Computed values

[r²SCAN+rVV10] K2BiInS4 (P2/m, #10): energy above the convex hull = 22 meV/atom, cohesive energy = 3.45 eV/atom, ρ_calc = 4.35 g/cm³, formation energy with SOC = -0.990 eV/atom
[r²SCAN] BaLaCuCmO5 (Cmmm, #65): energy above the convex hull = 5 meV/atom, cohesive energy = 5.93 eV/atom, ρ_calc = 8.32 g/cm³, M_tot = 0.00 μB per formula unit
[r²SCAN+rVV10] Rb2Ag2SrI6 (C2/m, #12): energy above the convex hull = 77 meV/atom, cohesive energy = 2.89 eV/atom, ρ_calc = 4.28 g/cm³, formation energy with SOC = -1.177 eV/atom
[r²SCAN+U] Rb5NpF9 (Cmc21, #36): energy above the convex hull = 0.0 meV/atom, ρ_calc = 4.73 g/cm³